Crystal  Space group  Functional  Remark  Result
YbPdGa  Pnma  DFT (r2SCAN)  -  cell volume (12 atoms) 232.7 Å³; volume per atom 19.39 Å³
FeCoPt6Ni6  Cm  MACE-MPA-0 (machine-learned potential)  -  cell volume 375.4 Å³; number of atoms in the cell 28
Ce₇Ni₃  P6₃mc  hybrid DFT (HSE06)  -  cell volume 554.6 Å³; number of formula units Z 2; volume per atom 27.73 Å³
SnSi5  Imm2  PET-OMAD-S (machine-learned potential)  -  cell volume 264.3 Å³; number of formula units Z 2
K₄Fe₃Cl₁₂  I4/mmm  r2SCAN+U+rVV10  -  cell volume (38 atoms) 943.2 Å³; volume per atom 24.82 Å³
RbNaPb₂Te₃  R3m  DFT (r2SCAN)  -  cell volume (hexagonal axes, 21 atoms) 776.6 Å³
W₃Mo  R3̄m  DFT (r2SCAN)  -  cell volume (hexagonal axes) 190.9 Å³; number of formula units Z 3; volume per atom 15.91 Å³
SrMo₂O₄  P4/mmm  DFT (r2SCAN)  -  cell volume (Z = 9) 781.2 Å³
PbPtBr₆  R3̄m  SevenNet-l3i5 (machine-learned potential)  doubtful: it relaxed to a cell whose proportions differ from the given one's by over 8%  cell volume (hexagonal axes, 24 atoms) 872.9 Å³
Ge₂SSe  P2₁/m  rev-vdW-DF2  -  cell volume 178.4 Å³; number of formula units Z 2; volume per atom 22.30 Å³
Rb₂N₃I  P4/mbm  r2SCAN+D3(BJ)  -  cell volume 310.0 Å³; number of formula units Z 2
Cu₃RuO₆  R3̄  DFT (r2SCAN)  -  cell volume (hexagonal axes) 603.6 Å³; number of atoms in the cell 60
Ge₃P₄  P31c  DFT (LDA)  -  cell volume 580.6 Å³; number of formula units Z 4; volume per atom 20.74 Å³
Al₅P₂As₂Sb  R3m  PET-MAD-S 1.6 (machine-learned potential)  -  cell volume (hexagonal axes) 694.1 Å³; number of formula units Z 3; volume per atom 23.14 Å³
C10H16B2N2O2  C2/c  r2SCAN+rVV10  -  cell volume 1107 Å³; number of atoms in the cell 128
UTcB₄  Cmmm  DFT (r2SCAN)  -  cell volume (Z = 4) 246.2 Å³
La₃S₄  I4̄3d  revPBE  -  cell volume 682.9 Å³; number of atoms in the cell 28; volume per atom 24.39 Å³
strontium dihydroxide (Sr(OH)₂)  Pnma  r2SCAN+D3  -  cell volume (Z = 4) 228.4 Å³
GePbSi2C3Sn  Pm  DFT (LDA)  -  cell volume (Z = 1) 121.6 Å³; volume per atom 15.20 Å³
Sr₂CaSnTe₂Se₂  P2/m  DFT (PBEsol)  -  cell volume 248.4 Å³; number of formula units Z 1; volume per atom 31.06 Å³
NaLiCuAsS₄  I4̄  r2SCAN+rVV10  -  cell volume 325.4 Å³; number of formula units Z 2
InAlO₃  Cm  DFT (PBE)  -  cell volume (Z = 4) 231.8 Å³
delafossite LaCuO₂  -  r2SCAN+D4  -  cell volume (hexagonal axes, Z = 3) 215.5 Å³
SmLuCl6  P-6  DFT (PBEsol)  -  cell volume 184.8 Å³; number of formula units Z 1